First-principles data

When Ni17O4(AsO6)2(AsO4)4 (P2/m) is calculated with r2SCAN+U, the conventional cell volume (55 atoms) is 564.9 Å³.
We ran HSE06 hybrid DFT on HfPRh (Pnma) and found that its unit cell volume (Z = 4) is 178.2 Å³ and its volume per atom is 14.85 Å³.
We ran DFT (PBE) on CSeZnZr (P3m1) and found that its unit-cell volume is 80.11 Å³ and its number of atoms in the cell is 4.
We ran PW91 on potassium tantalate (KTaO$_3$) (Pm-3m) and found that its unit-cell volume (Z = 1) is 65.10 Å³.
When SrZnSbF (P4/nmm) is calculated with r2SCAN meta-GGA, the conventional cell volume is 174.7 Å³ and the number of atoms in the cell is 8.
When Cr$_4$GaNb (F-43m) is calculated with r2SCAN meta-GGA, the unit cell volume is 313.9 Å³ and the number of atoms in the cell is 24.
When Mo$_2$NbSi$_8$W (P4/mmm) is calculated with HISS, the volume of the conventional unit cell (12 atoms) is 160.8 Å³.
We ran r2SCAN+D3(BJ) on F$_3$NZn$_3$ (Pm-3m) and found that its cell volume V is 76.06 Å³ and its number of formula units Z is 1.
When Ni$_3$Rb$_2$S$_4$ (P6$_3$/mmc) is calculated with r2SCAN meta-GGA, the unit-cell volume is 418.7 Å³ and the number of atoms in the cell is 18.
We ran DFT-LDA on orthorhombic nickel germanide and found that its volume of the conventional unit cell (8 atoms) is 101.8 Å³ and its volume per atom is 12.73 Å³.
When Ca$_3$Cd$_4$Sn$_4$ (Immm) is calculated with r2SCAN+rVV10, the unit cell volume (22 atoms) is 575.7 Å³.
We ran r2SCAN meta-GGA on Mo3B2 (P4/mbm) and found that its conventional cell volume is 113.6 Å³ and its number of atoms in the cell is 10.
We ran r2SCAN+rVV10 on Al$_3$CdSb$_5$ (P222$_1$) and found that its cell volume (Z = 2) is 574.0 Å³.
When CmPd$_3$ (Pm-3m) is calculated with HSE06 hybrid DFT, the cell volume V is 71.19 Å³, the number of atoms in the cell is 4 and the volume per atom is 17.80 Å³.
We ran r2SCAN meta-GGA on B$_2$Ni$_5$Pr (P4/mmm) and found that its unit cell volume is 104.2 Å³ and its number of formula units Z is 1.
When AlB2-type scandium diboride is calculated with PET-MAD-S 1.6 (machine-learned potential), the volume of the unit cell is 30.14 Å³, the number of formula units Z is 1 and the volume per atom is 10.05 Å³.